DFT results

## monoclinic Na3CeY2S6 (sodium cerium yttrium sulfide) (space group C2/m, No. 12)
r2SCAN meta-GGA results
closest Y–S contact distance: 2.76 Å
closest Ce–S contact distance: 2.84 Å
closest Na–S contact distance: 2.88 Å

## Bi(HSeO3)(SeO3) (space group Cc), Zr on Bi's site
r²SCAN+rVV10 with HSE06 band edges results
ZPL position for electron capture by a center of charge 0: 2.47 eV
E_rel (e⁻ capture at q = 0): 1.17 eV
⟨ħω⟩ (e⁻ capture, initial q = 0): 64 meV
classical energy barrier to non-radiative electron capture by the defect in charge state 0: 0.36 eV
PL peak position for radiative electron capture by the 0 charge state: 1.30 eV
full width at half maximum of the emission band at 300 K for electron capture at charge 0: 0.70 eV

## monoclinic Ti2VN3 (titanium vanadium nitride) (space group P2/c, No. 13), double counting: following, kelvin: 600
PBEsol+DMFT at 600 K, paramagnetic results
DMFT gap in the paramagnetic phase: 0.0 eV

## orthorhombic Ca2CuSi (calcium copper silicide) (space group Amm2, No. 38)
r2SCAN meta-GGA results
⟨q_Bader⟩(Ca): 1.33 e
⟨q_Bader⟩(Cu): -1.21 e
⟨q_Bader⟩(Si): -1.45 e

## Sn5PTe4 (space group Imm2)
r²SCAN+rVV10 results
interband imaginary permittivity ε″ at 0.5 eV: 26
interband imaginary permittivity ε″ at 0.75 eV: 5.8
interband imaginary permittivity ε″ at 1 eV: 9.0
interband imaginary permittivity ε″ at 1.25 eV: 21
interband imaginary permittivity ε″ at 1.5 eV: 47
interband imaginary permittivity ε″ at 2 eV: 44

## tetragonal ordered BaCd0.5Zn0.5Te2 (space group I-42m, No. 121)
HSE06 hybrid DFT results
theoretical minimum direct energy gap: 1.81 eV
theoretical band gap including spin-orbit coupling: 1.44 eV

## TaNb2Au3 (space group P4/mmm)
HSE06 hybrid DFT results
density of states N(E) averaged over approximately EF ± 0.2 eV: 0.547 states/eV per atom

## Rb2SeSO5 (space group P1)
r2SCAN meta-GGA results
ΔHf: -1.49 eV per atom

## monoclinic TlAgMnBr5 (thallium silver manganese bromide) (space group C2/c, No. 15)
r²SCAN+U+rVV10 results
magnetization M: 0.50 Bohr magnetons per atom

## tetragonal HfFeGe (hafnium iron germanide) (space group P4/nmm, No. 129)
r2SCAN meta-GGA results
theoretical bandgap: 0.00 eV

## orthorhombic Au14InGe (gold indium germanide) (space group Amm2, No. 38)
r2SCAN meta-GGA results
ΔHf: 0.01 eV per atom

## cubic intermetallic NiPdCuZn (space group F-43m, No. 216)
r2SCAN meta-GGA results
⟨q_Bader⟩(Ni): -0.03 e
⟨q_Bader⟩(Pd): -0.48 e
⟨q_Bader⟩(Cu): 0.11 e
⟨q_Bader⟩(Zn): 0.40 e

## orthorhombic intermetallic Au4Zn2In (space group Cmcm, No. 63)
r2SCAN meta-GGA results
number of electrons in occupied 5d states per Au atom: 9.7
mean energy of the filled gold 5d states measured from the Fermi level: -4.95 eV
number of electrons in occupied 3d states per Zn atom: 10
mean energy of the filled zinc 3d states measured from the Fermi level: -7.82 eV
number of electrons in occupied 5s states per In atom: 1.4
mean energy of the filled indium 5s states measured from the Fermi level: -5.94 eV

## CdSiP2 (space group I-42d)
r2SCAN meta-GGA results
u_rms,∥c(Cd, 298 K): 0.114 Å
square root of the mean-square displacement (MSD) of Cd along an axis normal to c at 298 K: 0.105 Å
u_rms,∥c(Si, 298 K): 0.081 Å
square root of the mean-square displacement (MSD) of Si along an axis normal to c at 298 K: 0.081 Å
u_rms,∥c(P, 298 K): 0.090 Å
square root of the mean-square displacement (MSD) of P along an axis normal to c at 298 K: 0.084 Å

## monoclinic ordered Bi2Te0.5S2.5 (space group C2/m, No. 12), holes
HSE06 + spin-orbit coupling results
peak τ-scaled power factor σS²/τ at 300 K: 17 ×10¹⁰ W/(m K² s)
peak τ-scaled power factor σS²/τ at 600 K: 34 ×10¹⁰ W/(m K² s)
peak τ-scaled power factor σS²/τ at 900 K: 46 ×10¹⁰ W/(m K² s)

## triclinic C14H8Mn2N12W (space group P-1, No. 2)
r²SCAN+rVV10 results
magnetization M: 0.00 Bohr magnetons per atom